Q: What does DFT-r2SCAN give for RuPtAgGa in F-43m?
A: The volume per atom is 14.9 Å³ per atom.

Q: What does DFT-PBE give for Pt₂Sn₂S₇Se in Cm (-3% uniaxial strain along [010], other dimensions held)?
A: The hole eff. mass (directional harmonic avg.) is 0.650 m0, the energy relative to the unstrained structure is 6.566 meV atom⁻¹ and the uniaxial stress σ (positive in tension) is -2.989 GPa.

Q: What does DFT-r2SCAN give for Ga₂CuLi in Fm3̄m?
A: The net magnetic moment μ is 0.00 μ_B/atom.

Task: estimate the DFT-r2SCAN result for PbIn₁₂Sr₆As₁₁ in P31m.
Answer: a 7.452 Å and unit-cell parameter c 18.15 Å

Q: What does DFT-r2SCAN give for Cu₄SrSb₂ in R3̄m?
A: The formation energy is -0.30 eV per atom.

Q: What does DFT-r2SCAN give for AlAg₄PdO₂ in P3̄m1?
A: The formation energy is -1.09 eV per atom.

Task: estimate the r2SCAN+rVV10 result for NiCuS₄ in P2₁/c.
Answer: highest magnetic moment on any atom 1.19 μB, saturation magnetization 0.00 T, Fermi-level spin polarization magnitude 0.0 % and energy gain of the FM state over the most stable alternative spin configuration -29 meV per magnetic atom

Q: What does DFT-r2SCAN give for EuZnAsF in R-3m?
A: The net magnetic moment μ is 1.75 μ_B/atom.

Task: estimate the DFT (LDA) result for zinc-blende Si₀.₅Ge₀.₅ in F4̄3m (-1.6% biaxial strain in the (001) plane).
Answer: energy relative to the unstrained structure 5.317 meV atom⁻¹ and direction-averaged in-plane stress σip (positive for tension) -2.582 GPa

Q: What does r2SCAN+rVV10 give for Ni(NH3)2I2 in C2?
A: The net magnetic moment μ is 0.00 μ_B/atom.

Task: estimate the DFT-r2SCAN result for AlRu₂Mo₃ in P4/mmm.
Answer: density of states N(E) averaged over approximately EF ± 0.2 eV 0.713 states/eV per atom, orientationally averaged unscreened plasma frequency 6.072 eV, ωp (basal plane) 7.006 eV, unscreened plasma frequency along c 3.528 eV, directionally averaged resistivity–mean free path product 7.761 10⁻¹⁶ Ω m² and resistivity–mean free path product in the basal plane 5.838 10⁻¹⁶ Ω m²

Q: What does r2SCAN+rVV10 give for alpha-VBiPb₂O₆?
A: The net magnetic moment μ is 0.00 μ_B/atom.

Q: What does DFT (LDA) give for 2H-GaAgO₂ (remark: doubtful)?
A: The hole eff. mass (directional harmonic avg.) is 1.503 m0.

Task: estimate the DFT-PBEsol result for ReNb₃ in P4/mmm.
Answer: electrical resistivity of a square nanowire 8 nm wide at room temperature 13.9 μΩ cm

Q: What does r2SCAN+rVV10 give for CrCa₂SiN₄ in C2?
A: The mass density is 3.62 g/cm³, the energy relative to competing phases is 109 meV atom⁻¹, the cohesive energy Ec is 5.23 eV per atom and the electronic DOS g(EF) is 0.05 per eV per atom.

Q: What does HSE06@PBE give for LiC in Immm (at 8 GPa)?
A: The calculated minimum direct energy gap is 4.217 eV.